{"formula": "Ca24MnRu5O36", "sg": "P-3", "xc": "DFT-r2SCAN", "net magnetic moment [μB/formula unit]": 1.00}
{"formula": "CaPbFe2O6", "sg": "R32", "xc": "r2SCAN+rVV10", "net magnetic moment [μB/formula unit]": 0.00}